Computed values

Q: What does r²SCAN+rVV10 give for Rb3ScPa2Te6 (C2/m)?
A: The formation energy is -1.23 eV/atom.

Q: What does SevenNet-0 (machine-learned potential) give for AgCo2GaTe4 (I-42m) (remark: not the ground state)?
A: The formation energy is -0.10 eV/atom.

Task: estimate the WC result for TaRh3 (P63/mmc) (remark: doubtful: it includes the strain energy of another functional's geometry).
Answer: formation energy -0.60 eV/atom

Task: estimate the r²SCAN+rVV10 result for Sc3OsC4 (Immm).
Answer: formation energy -0.57 eV/atom

Task: estimate the optB86b-vdW result for Ni3Al3Si (R-3m) (remark: doubtful: it includes the strain energy of another functional's geometry).
Answer: formation energy -0.50 eV/atom

Q: What does r²SCAN+rVV10 give for Sr4MgSiTe2Se (P4/nmm)?
A: The formation energy is -1.57 eV/atom.

Task: estimate the r²SCAN result for IrTa3Sb12O32 (P1).
Answer: formation energy -1.77 eV/atom

Q: What does HSEsol give for K16Bi7GaCl40 (Cm)?
A: The formation energy is -1.63 eV/atom.

Task: estimate the r²SCAN+rVV10 result for Tl3Er3PaS8 (R-3m).
Answer: formation energy -1.75 eV/atom

Task: estimate the r²SCAN+D3(BJ) result for CeNI (P4/nmm).
Answer: formation energy -1.90 eV/atom

Task: estimate the MACE-MPA-0 (machine-learned potential) result for Nb4CuGaC2 (P-6m2).
Answer: formation energy -0.38 eV/atom

Q: What does HSE give for Pt2Mo-type VNi2?
A: The formation energy is -0.14 eV/atom.

Q: What does HSE give for TaPd2 (Immm)?
A: The formation energy is -0.58 eV/atom.

Q: What does r²SCAN give for RhPTe (P21/c)?
A: The formation energy is -0.59 eV/atom.

Task: estimate the r²SCAN result for Pd3AgB (Amm2).
Answer: formation energy -0.16 eV/atom

Q: What does GGA-PBEsol give for YScAg2 (Fm-3m)?
A: The formation energy is -0.31 eV/atom.